Simulation summary

hybrid DFT (HSE06) run on NaCd2CrF8 (space group Cmmm) finished: computed E_gap = 5.14 eV
hybrid DFT (HSE06) run on Tl2CdGeS4 (space group I-42m) finished: computed E_gap = 1.64 eV
hybrid DFT (HSE06) run on Ag2BiSbS4 (space group Imma) finished: computed E_gap = 1.01 eV
PBEsol+DMFT run on Fe2Pd5Ni2Si (space group P4/mmm) finished: computed E_gap = 0.00 eV
hybrid DFT (HSE06) run on BiMgO3 (space group Pnma) finished: computed E_gap = 0.00 eV
hybrid DFT (HSE06) run on CrPO2 (space group P2/c) finished: computed E_gap = 0.00 eV
G0W0 with spin-orbit coupling run on In6WO12 (space group R-3) finished: computed E_gap = 3.76 eV
hybrid DFT (HSE06) run on TbTmH2Br4 (space group P-6m2) (remark: 4f levels left out) finished: computed E_gap = 4.59 eV
HSE12s+SOC run on (010)-oriented ZnBi2O4 surface (space group C2/m), slab thickness = 6.8 Å finished: computed E_gap = 3.37 eV
hybrid DFT (HSE06) run on CsGaAsH (space group P3m1) finished: computed E_gap = 1.69 eV
hybrid DFT (HSE06) run on Cu2B2S3Se (space group C2), ε_biax = +1% in the (001) plane finished: computed E_gap = 2.63 eV
G0W0 with spin-orbit coupling run on potassium arsenide (space group P6_3/mmc) finished: computed E_gap = 0.97 eV
hybrid DFT (HSE06) run on CsNaPdO2 (space group C2/m) finished: computed E_gap = 2.24 eV
hybrid DFT (HSE06) run on Li3Co3FeO8 (space group C2/m) finished: computed E_gap = 2.70 eV
hybrid DFT (HSE06) run on Rb4Pt3S5 (space group R3c) finished: computed E_gap = 2.72 eV
HSE06+D3(BJ) run on C4Cl2F6Te (space group C2/c) finished: computed E_gap = 4.23 eV
GW (G0W0@r2SCAN) run on ordered MgS0.2Se0.8 (space group I4/mmm), +1.5% (001) biaxial strain, out-of-plane dimension fixed finished: computed E_gap = 3.25 eV
DFT (r2SCAN) run on NbCo2Ni (space group R-3m) finished: computed E_gap = 0.00 eV
hybrid DFT (HSE06) run on Li3UN3 (space group I4mm) finished: computed E_gap = 1.07 eV
DFT (r2SCAN) run on Na2In2(HPO4)4·H2O (space group P-1) finished: computed E_gap = 4.82 eV
HISS run on CS2 (space group Pbcn) finished: computed E_gap = 4.43 eV
r2SCAN+rVV10 run on HgGaTe2I (space group Cm) finished: computed E_gap = 1.24 eV
DFT (r2SCAN) run on ordered MgSe0.2S0.8 (space group I4/mmm) finished: computed E_gap = 3.22 eV
hybrid DFT (HSE06) run on Co11Si5 (space group Pm-3m) finished: computed E_gap = 0.00 eV
hybrid DFT (HSE06) run on NaBe2GaCl6 (space group C2/c) finished: computed E_gap = 5.32 eV
hybrid DFT (HSE06) run on Ca3PCl3 (space group Pm-3m) finished: computed E_gap = 2.75 eV
hybrid DFT (HSE06) run on HgTc2O8 (space group P-3m1) finished: computed E_gap = 4.43 eV
DFT (r2SCAN) run on Sr2Mg2Ag4Al3In (space group Cm) finished: computed E_gap = 0.00 eV
hybrid DFT (HSE06) run on GaAlAsP (space group R3m) finished: computed E_gap = 1.94 eV
DFT (r2SCAN) run on VPtGa (space group P2_1/m) finished: computed E_gap = 0.00 eV
r2SCAN+D3(BJ) run on TaSe2H (space group R3m), on the lattice of TaS2H finished: computed E_gap = 1.48 eV
HSE12s run on BeZnS2 (space group I-42d) finished: computed E_gap = 4.19 eV